| formula | space group | system | method | remark | result |
|---|---|---|---|---|---|
| Ru2Al9 | #14 | - | r2SCAN | - | ωp 3.32 eV; square root of the mean-square Fermi velocity 4.23 ×10⁵ m/s; ρ0λ product 20.2 ×10⁻¹⁶ Ω m²; minimum plasma frequency 2.58 eV; maximum plasma frequency 3.96 eV; resistivity–mean free path product along the best axis 15.1 ×10⁻¹⁶ Ω m² |
| Cd2ZnTe2Se | #36 | - | r2SCAN+rVV10 | - | B/G ratio 2.93; speed of sound (longitudinal) 3.53 km/s; shear wave velocity 1.71 km/s; average elastic wave velocity vm 1.92 km/s; T_Debye 184 K; minimum lattice contribution to the thermal conductivity 0.40 W/mK |
| beta-berlinite (AlPO4) | - | - | r2SCAN | has imaginary modes | min. phonon freq. (imag. as negative) -75 cm^-1; phonon cut-off frequency ν_max 1275 cm^-1; highest zone-center longitudinal optical phonon frequency 1272 cm^-1 |
| Au7Ge | Fm-3m | - | PET-OMAD-S (machine-learned potential) | - | formation energy 0.04 eV/atom |
| breithauptite (NiSb) | - | (10-10) surface plane | r2SCAN | on (10−10), next to Ni and Sb | EFS(H2 dissociation, adjacent fragments, r²SCAN) 0.22 eV |
| MoCu2 | #139 | - | optB88-vdW | - | N(E) within ~0.2 eV of EF 0.642 states/eV per atom; mean Fermi speed 5.247 10⁵ m/s |
| Zn6(BF4)2As3F | #157 | - | r2SCAN+rVV10 | - | magnetization M 0.00 Bohr magnetons per atom |
| F-43m ZnS(111)B on P21/c BaO2H2(001), fit 2 | - | - | r2SCAN+rVV10 | - | work of separation W_sep 1.36 J m⁻²; shortest interatomic distance across the interface 1.96 Å; dipole-induced potential shift at the interface 2.50 eV |